According to r2SCAN+D3(BJ), ordered Bi2Te2Se0.5S0.5 (P2/m) has a unit-cell volume (10 atoms) of 324.0 Å³ and a volume per atom of 32.40 Å³.
According to DFT (r2SCAN), Cu2RhTiO6 (P21) has a unit-cell volume (Z = 8) of 819.2 Å³.
According to BEEF-vdW, GaGeTe (C2/m) has a unit-cell volume (12 atoms) of 362.7 Å³ and a volume per atom of 30.22 Å³.
At the PET-MAD-S 1.6 (machine-learned potential) level, WMo2Si6 (C222) shows a unit-cell volume (18 atoms) of 238.7 Å³.
According to SevenNet-l3i5+D3(BJ) (machine-learned potential), ScAlO3 (R3c) has a unit-cell volume (hexagonal axes) of 295.0 Å³ and a number of atoms in the cell of 30.
At the r2SCAN+U+rVV10 level, Mn2AtBr3 (P-3m1) shows a unit-cell volume of 357.6 Å³, a number of atoms in the cell of 12 and a volume per atom of 29.80 Å³.
According to r2SCAN+D3, V5Ge3 (I4/mcm) has a unit-cell volume of 433.3 Å³ and a number of atoms in the cell of 32.
According to MS0, CoIrSi4 (R-3m) has a unit-cell volume (hexagonal axes, 18 atoms) of 249.4 Å³.